| Formula | Space group | Case | Method | ω at 50% κ_ph accumulation [cm^-1] | ω at 90% κ_ph accumulation [cm^-1] |
|---|---|---|---|---|---|
| Zn₃BeS₄ | P-43m | T = 600 K | r2SCAN | 57 | 114 |
| Sr₉Ni₇O₂₁ | R-3c | T = 300 K | r2SCAN+U | 47 | 99 |
| Zn₂SiO₅ | Imm2 | T = 300 K | r2SCAN | 47 | 96 |
| perovskite NdGaO₃ | - | T = 600 K | r2SCAN | 64 | 296 |
| Zr₂ON₂ | I4/mmm | T = 600 K | r2SCAN | 66 | 404 |
| Na3IrO4 | Cmmm | at 600 K | r2SCAN | 119 | 444 |
| Ru₂B₃ | P6₃/mmc | T = 300 K | r2SCAN | 156 | 231 |
| wurtzite MgO | - | T = 300 K | r2SCAN | 176 | 325 |
| half-Heusler NdPdBi | - | T = 300 K | r2SCAN+rVV10 | 53 | 98 |
| SrZnSb | C2/m | T = 600 K | r2SCAN+rVV10 | 38 | 93 |
| HoAlO₃ perovskite | - | T = 600 K | r2SCAN | 73 | 396 |
| In2Ge2O7 | Fd-3m | at 300 K | r2SCAN | 79 | 374 |